r2SCAN+D3(BJ) predicts that Au₃SF₂ [Immm, #71] (+1.6% uniaxial strain along [100]) has a largest S–ligand distance in the first coordination shell of 2.447 Å and a mean transverse normal strain of -0.650 %. HSE06 predicts that BaSrHfS₄ [Cmmm, #65] (+1% biaxial strain in the (001) plane) has a largest S–ligand distance in the first coordination shell of 2.582 Å and a strain along the (001) plane normal of -0.829 %.